Computed values

| Crystal | Space group | System | Functional | Remark | Result |
|---|---|---|---|---|---|
| Ti₂RuIr | #123 | - | r2SCAN | - | absorption of a small sphere in water (400 to 700 nm) 7.3 μm²/μm³; absorption of a small sphere in water (700 to 1350 nm) 5.4 μm²/μm³ |
| BaPdIn | #198 | - | r2SCAN | - | mean Bader charge (Ba) 1.25 e; mean Bader charge (Pd) -1.16 e; mean Bader charge (In) -0.10 e |
| SrIn2 | P63/mmc | - | HSE06+SOC | - | undoped conductivity over relaxation time (300 K) 54 ×10¹⁸ per Ω m s; undoped conductivity over relaxation time (600 K) 57 ×10¹⁸ per Ω m s; undoped conductivity over relaxation time (900 K) 63 ×10¹⁸ per Ω m s |
| cubic NiSi₂(110)/hexagonal GaN(112̄0) junction | - | - | r²SCAN+rVV10 | - | shortest distance across 1.80 Å; interface dipole 0.357 eV |
| AgAu₂Zn₂ | #12 | - | r2SCAN | - | shear modulus 29.1 GPa; Young's modulus 80.9 GPa; Poisson ratio 0.39; density 13.1 g/cm³; hydrostatic bulk modulus 123 GPa; universal anisotropy index 2.3 |
| Ta₂MoO₆ | #136 | - | r²SCAN+U | - | energy of formation -2.79 eV per atom |
| TiSn₃S₅Se₃ | #156 | - | PBEsol | doubtful: the gap is so narrow that the bands may be inverted | hole mass (harmonic mean over directions) 0.204 m_e |
| Tl₄SnS₃ | #14 | - | G0W0 with spin-orbit coupling | - | computed band gap 1.52 eV |
| La₂YCo₂B₂N₃ | #139 | - | r2SCAN | - | field gradient Vzz (La) -1.14 ×10²¹ V/m²; field gradient's asymmetry (La) 0.00; quadrupole coupling size (La) 5.69 MHz; highest NQR line (La) 1.22 MHz; field gradient Vzz (Y) -5.80 ×10²¹ V/m²; field gradient's asymmetry (Y) 0.00 |
| InGa₂PSb₂ | #156 | - | r²SCAN+D3(BJ) | doubtful: it includes the strain energy of another functional's geometry | energy of formation -0.18 eV per atom |
| Y2Pt4Zn3Al | P-4m2 | - | r2SCAN | - | states at the Fermi level per eV per atom of its element (Y 4d) 0.76; states at the Fermi level per eV per atom of its element (Pt 5d) 0.21; states at the Fermi level per eV per atom of its element (Zn 3d) 0.015; states at the Fermi level per eV per atom of its element (Al 3p) 0.55 |
| ZnGaON | #29 | missing zinc atom (VZn) | r²SCAN with HSE06 band edges | - | unpaired electrons (charge -1) 1; unpaired electrons (charge -2) 0.00 |